First-principles data

- orthorhombic Ba₃InBi₃ in Cmce, orthorhombic: r2SCAN+rVV10 bulk-to-shear modulus ratio 2.11, longitudinal speed of sound 2.75 km/s, shear wave velocity 1.48 km/s, average elastic wave velocity vm 1.65 km/s, Debye temperature (ΘD) 142 K, minimum lattice thermal conductivity 0.26 W/mK
- monoclinic ordered Sr₀.₅Ca₁.₅Cu in C2/m, monoclinic: r2SCAN plasma frequency 3.23 eV, √⟨v_F²⟩ 4.24 ×10⁵ m/s, λ × ρ0 21.4 ×10⁻¹⁶ Ω m², minimum plasma energy ħω_p 2.91 eV, largest principal value of ωp 3.50 eV, resistivity–mean free path product along the best axis 18.6 ×10⁻¹⁶ Ω m²
- rhombohedral HfPtGa₆ in R3̄m, rhombohedral: r2SCAN Ga quadrupolar coupling constant CQ (absolute value) 57.5 MHz, highest NQR transition frequency for Ga 29.2 MHz
- tetragonal BaSr₂Cu₃O₆ in P4/mmm, tetragonal: r2SCAN+U μ0M 0.024 T, spin polarisation P(EF) -69 %
- Heusler Co2MnGa in Fm-3m: PBEsol volume 11.2 Å^3/atom
- cubic NiCo₂Se₄ in Fd3̄m, cubic: r2SCAN orbital-resolved DOS at EF for Ni 3d (eV⁻¹ per Ni atom) 0.62, orbital-resolved DOS at EF for Co 3d (eV⁻¹ per Co atom) 0.38, orbital-resolved DOS at EF for Se 4p (eV⁻¹ per Se atom) 0.26
- monoclinic ordered Ga₀.₂Al₀.₈N in Cm, monoclinic, neutral N antisite on the Al site (site 1 of 4), simulation box of 50 atoms: HSE06 theoretical largest eigenvalue gap in the neighborhood of the Fermi level 1.622 eV, theoretical HOMO-LUMO energy gap ΔEHL 1.622 eV, cell spin magnetic moment 2 μ_B, maximum local spin moment 0.691 μ_B
- orthorhombic NdNiGa₂ in Cmmm, orthorhombic: r2SCAN elastic stiffness constant C11 185 GPa, elastic stiffness constant C12 54.6 GPa, elastic stiffness constant C13 53.6 GPa, elastic stiffness constant C22 200 GPa, elastic stiffness constant C23 64.1 GPa, elastic stiffness constant C33 156 GPa
- tetragonal OsAl₂ in I4/mmm, tetragonal, conduction electrons: r2SCAN+SOC (remark: The undoped crystal's own electrons and holes change the coefficient by 10 μV/K or more up to 10¹⁹ per cm³ at 600 K and up to 10²⁰ at 900 K, and the second set's often at heavier doping and lower temperature too. Those values, of which some even have their sign reversed, hang on the gap, and on giving electrons and holes the same relaxation time. HSE06 gives these bands a gap of 1.05 eV) thermoelectric power (TEP) at 900 K with doping of 1e+18 per cubic centimetre 141 μV K⁻¹, thermoelectric power (TEP) at 900 K with doping of 1e+19 per cubic centimetre -122 μV K⁻¹, thermoelectric power (TEP) at 900 K with doping of 1e+20 per cubic centimetre -346 μV K⁻¹, thermoelectric power (TEP) at 900 K with doping of 1e+21 per cubic centimetre -180 μV K⁻¹
- monoclinic ScNb(PO₄)₂(SO₄) in Cc, monoclinic: r2SCAN hole mass parallel to the c-axis 2.1 m0, hole effective mass along the b axis 10 m0, hole effective mass along a* 26 m0
- monoclinic AgPdF₃ in P2₁/m, monoclinic, calculated at 300 K: r2SCAN κ_lat 1.7 W/mK, lattice thermal conductivity κ_pure of isotopically pure material 1.7 W/mK, lattice thermal conductivity κL for 100 nm grains 1.5 W/mK, lattice thermal diffusivity αL 0.65 mm²/s, volumetric specific heat at constant volume 2.57 MJ/(m³ K), heat-capacity-weighted anharmonic linewidth (% of frequency) 6.2
- rhombohedral Y₄As₃ in R3̄m, rhombohedral: optB86b-vdW mass per unit volume 5.24 g cm⁻³, signed distance to the hull of all other phases (positive above) 52 meV/atom, density of states at the Fermi level 0.36 per eV per atom
- NaCl-type neptunium monoantimonide (001) surface, film thickness 9.2 Å: PBEsol average nearest-neighbor distance ⟨dNN⟩ 3.013 Å, film thickness (nucleus to nucleus) 6.379 Å, shortest interatomic distance 2.962 Å
- MnPd4Cu2Te in R-3m: r2SCAN density of states at the Fermi level 0.35 per eV per atom
- Cu2O(SO4) in C2/c: r2SCAN+U shear modulus G 38 GPa, Young's modulus E 103 GPa
- cubic CrFeAl₂ in Fm3̄m, cubic: r2SCAN shortest Cr–Al bond length 2.56 Å, shortest Fe–Al bond length 2.56 Å